First-principles data

According to PBEsol+DMFT, Cr3TiTa2P3 [Amm2, No. 38] has a Sommerfeld coefficient γ of 11.106 mJ/(mol K²).

At the r2SCAN+rVV10 level, PdTlTe [C2/m, No. 12] shows a hull distance of 30 meV per atom, an atomization energy per atom of 3.43 eV per atom, a N(E_F) of 0.27 per eV per atom, a bare Sommerfeld coefficient of 1.92 mJ/(mol K²), a ρ_calc of 9.07 g/cm3 and an E_form (SOC) of -0.306 eV per atom.

At the PBEsol+DMFT level, AlTi3N2 MAX phase shows a Sommerfeld coefficient γ of 10.380 mJ/(mol K²).

According to DFT (r2SCAN), ZnIrHfMg [F-43m, No. 216] has a hull distance of 76 meV per atom, an atomization energy per atom of 4.71 eV per atom, a N(E_F) of 0.51 per eV per atom, a bare Sommerfeld coefficient of 4.84 mJ/(mol K²), a ρ_calc of 11.58 g/cm3 and an E_form (SOC) of -0.540 eV per atom.

According to PBEsol+DMFT, ThCr2Si2-type Co2SrSi2 [I4/mmm, No. 139] has a Sommerfeld coefficient γ of 5.480 mJ/(mol K²).

At the PBEsol+DMFT level, TaTiZr4N6 [Amm2, No. 38] (under biaxial strain of +1% in the (100) plane) shows a Sommerfeld coefficient γ of 9.79 mJ/(mol K²).

According to r2SCAN+U, Bi2FeIrO8 [Cmmm] has a hull distance of 99 meV per atom, a N(E_F) of 0.22 per eV per atom, a bare Sommerfeld coefficient of 6.2 mJ/(mol K²) and a ρ_calc of 8.65 g/cm3.

According to DFT (r2SCAN), Mn3Cr13 [Amm2, No. 38] has a hull distance of 24 meV per atom, an atomization energy per atom of 3.41 eV per atom, a N(E_F) of 0.40 per eV per atom, a bare Sommerfeld coefficient of 15.2 mJ/(mol K²) and a ρ_calc of 6.53 g/cm3.